Simulation summary

At the DFT-LDA level, MnBeSeTe (space group No. 156) (remark: another spin order may be lower) shows a total spin moment of 4.84 μB/formula unit.

At the r2SCAN meta-GGA level, Cs$_{2}$Pb$_{2}$Ti$_{2}$O$_{7}$ (space group No. 164) shows a total spin moment of 0.00 μB/formula unit.

At the r2SCAN meta-GGA level, Ta$_{4}$VC$_{5}$ (space group No. 139) shows a total spin moment of 0.00 μB/formula unit.

At the HSE06+D3 level, chalcopyrite manganese germanium diphosphide (remark: D3 may have made this false; in its own antiferromagnetic order) shows a total spin moment of 0.00 μB/formula unit.

At the r2SCAN meta-GGA level, AlB2-type manganese diboride (space group No. 191) shows a total spin moment of 0.00 μB/formula unit.

At the DFT-LDA level, CrGeS$_{2}$ (space group No. 166) (remark: not the ground state) shows a total spin moment of 2.73 μB/formula unit.

At the r2SCAN meta-GGA level, MgNi2 (space group P63/mmc) shows a total spin moment of 0.7 μB/formula unit.

At the HISS level, Zn$_{5}$NiO$_{6}$ (space group No. 12) (remark: another spin order may be lower) shows a total spin moment of 2.00 μB/formula unit.

At the PBEsol+U+SOC level, manganese(II) oxide (space group No. 186) (remark: not the ground state) shows a total spin moment of 5.00 μB/formula unit.

According to r2SCAN+rVV10, Cs2AuIn6 (space group I4/mmm) has a total spin moment of 0.00 μB/formula unit.

At the r2SCAN meta-GGA level, LiBa$_{6}$Ru$_{2}$Nb$_{8}$O$_{30}$ (space group No. 38) shows a total spin moment of 0.00 μB/formula unit.

According to r2SCAN meta-GGA, sodium hexafluorotitanate (space group No. 150) has a total spin moment of 0.00 μB/formula unit.

At the WC level, Ni8Al (space group I4/mmm) shows a total spin moment of 2.88 μB/formula unit.

According to r2SCAN meta-GGA, W$_{3}$Ni$_{2}$N (space group No. 213) has a total spin moment of 0.00 μB/formula unit.

At the r2SCAN meta-GGA level, Cs3Cu3Se4 (space group Immm) shows a total spin moment of 0.41 μB/formula unit.

At the r2SCANh level, SrCa$_{3}$O$_{4}$ (space group No. 221) shows a total spin moment of 0.00 μB/formula unit.